Computed values

We ran r²SCAN on Zr3Rh2Ga4 in P-6 (at 4 GPa) and found that its (V − V_0)/V_0 is -2.554 %.

We ran HSE06 on GaAcF6 in R-3m, no. 166 (P = 8 GPa) and found that its (V − V_0)/V_0 is -6.299 %.

We ran PBEsol on Mn4Fe in I4/m, no. 87 (P = 12 GPa) and found that its (V − V_0)/V_0 is -4.973 %.

We ran r²SCAN on Mg3Cu3S4Te2 in P3m1 (at 2 GPa) and found that its (V − V_0)/V_0 is -3.250 %.

When Sc6O in P-31m, no. 162 (P = 0.5 GPa) is calculated with r²SCAN, the (V − V_0)/V_0 is -0.709 %.

When Cd3ZnS2Te2 in P3m1 (at 4.5 GPa) is calculated with HSE06, the (V − V_0)/V_0 is -7.389 %.